| Compound | Space group | experimental value | Functional | Remark | Formation energy [eV per atom] |
|---|---|---|---|---|---|
| PtInF6 | C2/m | - | optB88-vdW | - | -1.9 |
| ordered BeCd0.25Zn0.75Te2 | P3m1, #156 | - | r2SCAN+D3(BJ)-ATM | - | -0.4 |
| beta-B2O3 | Cmc21, #36 | B2O3 (hexagonal, P3121): formation enthalpy -1273.5 kJ/mol (298 K) | DFT (r2SCAN) | - | -2.5 |
| Al2PtNi2CoMn2 | P-4m2, #115 | - | DFT (r2SCAN) | - | -0.6 |
| AlGaMgS3Te | P1, #1 | - | hybrid DFT (HSE06) | - | -1.0 |
| TlAgHg2As2Se6 | I-42m | - | r2SCAN+rVV10 | - | -0.2 |
| PbCd3Te4 | Pmm2, #25 | - | PET-MAD-S 1.6 (machine-learned potential) | - | -0.5 |
| In3Tl2P3S3 | Pm, #6 | - | PBEsol+D3(BJ) | doubtful: it includes the strain energy of another functional's geometry | -0.2 |
| SnCdLi2Br6 | R3, #146 | - | r2SCAN+rVV10 | - | -1.2 |
| Ru2Ti | P-6m2, #187 | - | hybrid DFT (HSE06) | - | -0.1 |
| NpNiRa2O6 | Fm-3m, #225 | - | r2SCAN+U | - | -2.9 |
| Ti2Rh2Co2ZnAl | P-4m2 | - | MS0 | doubtful: it includes the strain energy of another functional's geometry | -0.8 |
| OsRbHBr6 | P1, #1 | - | r2SCAN+rVV10 | - | -0.6 |
| NiRh2Mg3 | Cmmm, #65 | - | hybrid DFT (HSE06) | doubtful: it includes the strain energy of another functional's geometry | -0.5 |
| TmAgTe2 | P-3m1 | - | r2SCAN+rVV10 | - | -1.0 |
| Y2La4O9 | C2/m, #12 | - | DFT (r2SCAN) | - | -3.7 |